Simulation summary

crystal & symmetry & system & theory & result \\
\hline
monoclinic BaNi$_3$FeO$_8$ & C2/m & temperature: 300 K & r2SCAN+U & median group speed of heat-carrying modes in the direction of poorest heat conduction 2.9 km/s; median lifetime of the phonons responsible for heat conduction along the hardest heat-flow direction 29 ps \\
trigonal Ag$_2$Sc$_2$ZrS$_6$ & P-31m & temperature: 300 K & r²SCAN & median v$_g$ (heat carriers, highest-κ direction) 1.8 km/s; κ-weighted median phonon lifetime for transport along the most conductive direction 0.87 ps \\
Ta3W(PO4)6 & R3 & at 300 K & r2SCAN+U & median v$_g$ (heat carriers) 3.0 km/s \\